Simulation summary

La2O2Te (lanthanum oxytelluride) (No. 139) by DFT (PBEsol) → lowest optical phonon at the zone centre (negative if imaginary) 76.38 cm⁻¹, mean linear thermal expansion coefficient at 300 K 11.12 10⁻⁶/K, thermal expansion coefficient across the c axis at 300 K 11.05 10⁻⁶/K, thermal expansion coefficient along the c axis at 300 K 11.25 10⁻⁶/K, mean Grüneisen parameter at 300 K 1.416, heat capacity at constant pressure at 300 K 112.60 J/(mol K)
Al2PBi (I-42d) by PET-OMAD-S (machine-learned potential) → lowest optical phonon at the zone centre (negative if imaginary) 50.16 cm⁻¹, mean linear thermal expansion coefficient at 300 K 3.482 10⁻⁶/K, mean Grüneisen parameter at 300 K 0.421, heat capacity at constant pressure at 300 K 88.72 J/(mol K), entropy at 298.15 K 124.68 J/(mol K)